beta1-Ni3Si
functional: vdW-DF2
magnetic moment per formula unit: 0.00 μB

Au2ZrAl (space group Fm-3m)
functional: r²SCAN
magnetic moment per formula unit: 0.00 μB

USbAs (space group P4/nmm)
functional: PBEsol
remark: other calculations of this phase find no net moment
magnetic moment per formula unit: 1.42 μB

TlNiCoS2 (space group I-4m2)
functional: r²SCAN
magnetic moment per formula unit: 0.00 μB

Cs2OsCl6 (space group Fm-3m)
functional: TASK
magnetic moment per formula unit: 2.00 μB

WSb2O6 (space group C2/m)
functional: r2SCAN+rVV10
magnetic moment per formula unit: 0.00 μB

VWCu2 (space group P-1)
functional: r²SCAN
remark: the magnetic order is undecided
magnetic moment per formula unit: 0.10 μB

AlSbSiO6 (space group Pna2_1)
functional: r2SCAN+rVV10
magnetic moment per formula unit: 0.00 μB